Simulation summary

| Compound | Symmetry | Method | Result |
|---|---|---|---|
| Co6Y12Zn | Im-3, no. 204 | r²SCAN | volume of the conventional unit cell (38 atoms) 910.9 Å³ |
| BiFTe | R-3m, no. 166 | HSE06 | unit cell volume (hexagonal axes) 474.6 Å³; number of atoms in the cell 18; volume per atom 26.37 Å³ |
| CaAl4As4S | Pmm2 | r²SCAN | cell volume V 1844 Å³; number of formula units Z 8 |
| SnSiO4 | Cc | SevenNet-l3i5 (machine-learned potential) | cell volume 526.5 Å³; number of atoms in the cell 24 |
| CoRuTa | P63/mmc, no. 194 | r²SCAN | unit cell volume (6 atoms) 81.59 Å³ |
| rock-salt AgCl | - | r²SCAN | unit-cell volume (Z = 4) 170.6 Å³ |
| GaSc6Te2 | P-62m, no. 189 | GGA-PBEsol | unit cell volume 195.3 Å³; number of formula units Z 1 |
| LaRu | P63/mmc, no. 194 | r²SCAN | unit cell volume (Z = 2) 102.0 Å³ |
| MgNi2Al | Fm-3m | r²SCAN | unit cell volume (Z = 4) 200.6 Å³; volume per atom 12.54 Å³ |
| CdCsDySe3 | Cmcm, no. 63 | LAK | cell volume 791.0 Å³; number of atoms in the cell 24; volume per atom 32.96 Å³ |
| As2Fe8PbSb | I4mm, no. 107 | MACE-MPA-0 (machine-learned potential) | volume of the unit cell 365.2 Å³; number of formula units Z 2 |
| C3NbTaV | P4mm, no. 99 | SOGGA | unit-cell volume 123.4 Å³; number of atoms in the cell 12 |